[r2SCAN+rVV10] K1 Lu1 Te3 Zn1 in Cmcm: magnetic moment = 0.00 μB/formula unit
[hybrid DFT (HSE06)] BaCdTe2 in I4/mcm: magnetic moment = 0.00 μB/formula unit
[DFT (r2SCAN)] Ta2Ir6B in Fm-3m: magnetic moment = 0.00 μB/formula unit
[DFT (r2SCAN)] Li8 Mg7 O16 Rb8 V1 in P1: magnetic moment = 0.00 μB/formula unit
[DFT-PBEsol] Mg2 Ti3 in R-3m (remark: another spin order may be lower): magnetic moment = 1.95 μB/formula unit
[DFT (r2SCAN)] Li5Sn2Mn5O12 in C2 (remark: another spin order may be lower): magnetic moment = 24.0 μB/formula unit
[DFT (r2SCAN)] Gd1 Tl1 Zn1 in P63/mmc: magnetic moment = 7.5 μB/formula unit
[HSE06+D3] Sn5O6 in P21/c: magnetic moment = 0.00 μB/formula unit
[DFT (r2SCAN)] niobium pyrophosphate (NbP2O7) in P21: magnetic moment = 1.0 μB/formula unit
[DFT (r2SCAN)] Ge1 N2 Y3 in P63/mmc: magnetic moment = 0.00 μB/formula unit
[DFT (r2SCAN)] La2 Mg1 O6 Ru1 in P21/c: magnetic moment = 2.0 μB/formula unit
[r2SCAN+rVV10] Mo1 Se6 Sn2 in C2/m (remark: another spin order may be lower): magnetic moment = 1.42 μB/formula unit
[hybrid DFT (HSE06)] Be1 Li7 N7 Zn6 in R3: magnetic moment = 0.00 μB/formula unit
[mBJ] Co2 O7 Sn1 W1 in Cm (remark: another spin order may be lower): magnetic moment = 6.00 μB/formula unit
[DFT (r2SCAN)] Y5Si2 in C2/m (remark: the magnetic order is undecided): magnetic moment = 0.44 μB/formula unit
[LAK] C1 Cr1 Hf4 N4 in I4mm (remark: another spin order may be lower): magnetic moment = 3.12 μB/formula unit
[r2SCAN+rVV10] Hf2As3Se in P4mm: magnetic moment = 0.00 μB/formula unit
[DFT (r2SCAN)] Al2 Co1 Hf2 Ir2 Ni1 in P-4m2 (remark: other calculations of this phase find no net moment): magnetic moment = 1.45 μB/formula unit
[r2SCAN+rVV10] In2Te3 in Imm2: magnetic moment = 0.00 μB/formula unit
[DFT-PBEsol] Ge1 La1 Ti1 in P4/nmm: magnetic moment = 0.13 μB/formula unit
[DFT (r2SCAN)] C3 Ge2 Hf2 Nb2 in P-3m1: magnetic moment = 0.00 μB/formula unit
[DFT (r2SCAN)] B1 Sc2 in P-3m1 (remark: the magnetic order is undecided): magnetic moment = 0.00 μB/formula unit
[DFT (r2SCAN)] Nb1 O8 Ti1 V2 in Cmmm (remark: another spin order may be lower): magnetic moment = 3.0 μB/formula unit
[DFT (r2SCAN)] Cd1 O6 Pb2 Ru1 in C2/m: magnetic moment = 2.0 μB/formula unit